Simulation summary

r²SCAN+D4 predicts that triclinic H2InI3Br2 in P1 has an energy of mixing ΔE_mix (reference states: H2InI5 and H2InBr5, both in space group P1) of 7.330 meV/atom.